Computed values

## tetragonal SrAu<sub>2</sub>P [I-4m2, tetragonal]
r2SCAN results
unit-cell volume (Z = 2): 184.2 Å³